Computed values

Q: What does DFT (PBEsol) give for ordered FeSe₁.₅S₀.₅ (Pm, No. 6)?
A: The computed VBM–CBM gap is 0.4 eV.

Experiment gives BN (F-43m) a band gap of 6.0 eV (cubic, uncertainty 0.5 eV, X-ray emission spectra).
Q: What does HSE06 hybrid DFT give for BN (F-43m)?
A: The computed VBM–CBM gap is 5.8 eV.

Task: estimate the r2SCAN+rVV10 result for CaPdF₆ (R3̄m, No. 166).
Answer: computed VBM–CBM gap 2.4 eV

Q: What does HSE06 hybrid DFT give for a nanosheet of zirconium disulfide (-1.5% uniaxial strain along the shortest lattice vector)?
A: The computed VBM–CBM gap is 1.7 eV.